moganite-type AlPO$_{4}$ by r2SCAN meta-GGA => electron m* at 11° relative to the a axis 0.51 m_0, electron effective mass perpendicular to that direction 0.52 m_0